Simulation summary

DFT-r2SCAN run on Al₂Pd₉Te (P4/mmm) finished: volume of the unit cell = 182.6 Å³, number of formula units Z = 1
PET-OMat-S+D3(BJ) (machine-learned potential) run on Zn₄CdMgO₆ (Pmm2) finished: volume of the unit cell = 153.0 Å³, number of atoms in the cell = 12
r²SCAN+rVV10 run on CdClI (P3m1) finished: unit cell volume (3 atoms) = 90.46 Å³
DFT-PBEsol run on PtTaSi (Pnma) finished: cell volume (12 atoms) = 179.1 Å³, volume per atom = 14.93 Å³
DFT-r2SCAN run on SmAsO4 (I41/a) finished: unit cell volume = 297.1 Å³, number of atoms in the cell = 24
DFT-r2SCAN run on V₃BiLa₂O₁₂ (P1̄) finished: volume of the conventional unit cell = 475.6 Å³, number of atoms in the cell = 36
DFT-PBEsol run on PtGeS (P2₁3) finished: unit cell volume = 201.4 Å³, number of atoms in the cell = 12, volume per atom = 16.78 Å³
DFT-r2SCAN run on TlS (Pna21) finished: unit cell volume = 469.3 Å³, number of formula units Z = 8